Task: estimate the r²SCAN result for NaGe2N3 (space group Cmc21).
Answer: calculated smallest valence-to-conduction band separation at the same k-point 3.24 eV